| Crystal | Space group | Case | Theory | Remark | Result |
|---|---|---|---|---|---|
| LaTiS3 | Pnma, orthorhombic | - | r²SCAN | - | largest site-resolved magnetic moment 0.68 μB; spontaneous magnetization 0.00 T; energy advantage of parallel spin alignment over the best alternative arrangement -13 meV per magnetic atom |
| ordered MnI1.5Cl0.5 | C2/m, monoclinic | - | r2SCAN+U+rVV10 | - | mean Bader atomic volume of manganese 13.0 Å³; mean Bader atomic volume of iodine 44.1 Å³; mean Bader atomic volume of chlorine 31.3 Å³ |
| Ag2ZnSnS4(001) [I-42m]/LaCuOSe(102) [P4/nmm] interface | - | - | r2SCAN+rVV10 | - | ideal work of separation (W_sep) 0.755 J/m2; d_min (film–substrate) 2.53 Å; potential step due to the interface dipole 0.634 eV |
| Mn(HF2)F3 | C2/c | - | HSE06 | - | maximum absolute site-projected moment within Mn spheres 2.43 μB |
| Ag3NbO4 | Pmn21 | - | r²SCAN | - | average volume per atom 16.3 Å^3/atom |
| Cu2ScGaO4 | P-3m1, trigonal | Si replacing Ga, growth conditions giving the lowest defect formation energy | r2SCAN with HSE06 band edges | - | formation energy (EF = Eg/2) 2.37 eV |
| Bi2(SO4)3 | C2/c, monoclinic | (20-1) facet | band alignment in G0W0 (on r2SCAN's bands) | - | surface ionisation potential of the most stable crystal face from one-shot GW 10.04 eV; surface electron affinity from one-shot GW 2.95 eV |
| RaMn2O3 | Immm | - | r2SCAN+U | - | dNN(Mn–O) 2.07 Å; dNN(Ra–O) 2.87 Å |
| FeRh4Zn3 | Pmmm | - | r²SCAN | - | ρλ product along the least favorable axis 36.3 ×10⁻¹⁶ Ω m² |
| SrPd2In | R-3m, rhombohedral | - | WC | - | density of states N(E) averaged over approximately EF ± 0.2 eV 0.491 states/eV per atom |
| C8H12BrN3O3S | P21, monoclinic | - | r2SCAN+rVV10 | - | single-crystal elastic constant C11 19.4 GPa; single-crystal elastic constant C12 16.1 GPa; single-crystal elastic constant C13 14.3 GPa; single-crystal elastic constant C22 33.5 GPa; single-crystal elastic constant C23 13.2 GPa; single-crystal elastic constant C33 26.0 GPa |
| KErO2 | R-3m, rhombohedral | C replacing O | r2SCAN with HSE06 band edges | further charges may be stable | spectral width of the emission at room temperature (h⁺ capture, initial q = -1) 0.58 eV |
| ZnSnSbAs | Cc | Zn vacancy, in the growth that favours it most | r2SCAN+rVV10 with HSE06 band edges | further charges may be stable | formation energy (EF = Eg/2) 1.28 eV |
| non-crystalline Al–Si–O–N (23 at.% Al, 16.6 at.% Si, 45.9 at.% O and 14.5 at.% N) | - | - | a learned potential | - | mass density 2.782 g/cc; total atom concentration 82.764 atoms/nm³; average cation CN 4.182 |
| AcMnGeO5 | C2/c, monoclinic | - | r2SCAN+U | - | average volume per atom 13.3 Å^3/atom |
| Sr2W2N5 | C2/m, monoclinic | (100) facet, N-terminated, with W beneath | r²SCAN | - | N surface-atom displacement along the outward normal, referenced to the slab center 0.09 Å |
| CaRu2O5 | Pnma | - | HSE06 | - | theoretical minimum direct energy gap 1.71 eV; ρ 6.25 g/cc |
| Sr7Cu16MgO24 | P1, triclinic | - | r2SCAN+U | - | ρ 5.44 g/cc; energy above the convex hull of competing phases 47 meV atom⁻¹ |
| Sc3Ru2Zn | P4/mmm | - | r²SCAN | - | main component Vzz of the EFG tensor at Ru 2.68 ×10²¹ V/m²; quadrupole asymmetry parameter for ruthenium 0.00; absolute value of the nuclear quadrupole coupling constant of ruthenium 29.8 MHz; Ru NQR frequency ν_NQR (highest line) 8.94 MHz; main component Vzz of the EFG tensor at Zn -1.87 ×10²¹ V/m²; quadrupole asymmetry parameter for zinc 0.00 |
| ordered In1.5Ga0.5Sn | Cmmm, orthorhombic | - | r²SCAN | - | hyperbolic window width 0.00 eV; average interband ε₂ between 800 and 2500 nm 60 |
| NdCuTe2 | P21/c, monoclinic | - | HSE06 | 4f levels left out | theoretical minimum direct energy gap 1.17 eV; theoretical band gap including spin-orbit coupling 0.94 eV |
| MgP2N4 | I-4, tetragonal | - | r2SCAN+rVV10 | - | shear modulus 94 GPa; Young modulus 235 GPa |
| Al0.3125Ga0.6875As0.25P0.75–AlP heterointerface (substrate: AlP(001)) | - | - | HSE06+SOC | - | conduction band step from Al0.3125Ga0.6875As0.25P0.75 to AlP -0.419 eV; valence band step from AlP to Al0.3125Ga0.6875As0.25P0.75 0.620 eV; theoretical band gap of Al0.3125Ga0.6875As0.25P0.75 2.048 eV; theoretical band gap of AlP 2.250 eV |
| NbAuBi | I4/mmm, tetragonal | - | r²SCAN | - | 4d-projected electron count per Nb site in the occupied bands 4.3; centre of gravity of the occupied Nb 4d states with respect to the Fermi energy -2.13 eV; 5d-projected electron count per Au site in the occupied bands 9.6; centre of gravity of the occupied Au 5d states with respect to the Fermi energy -5.04 eV; 6s-projected electron count per Bi site in the occupied bands 1.8; centre of gravity of the occupied Bi 6s states with respect to the Fermi energy -10.95 eV |